Calculated properties

With r2SCAN+rVV10, we obtain for ordered Mo0.75W0.25O3 (space group Cm) ((001)-plane biaxial strain: +3%) a largest Mo–ligand distance in the first coordination shell of 2.263 angstrom and an ε_⊥ (normal to the (001) plane) of -3.727 %.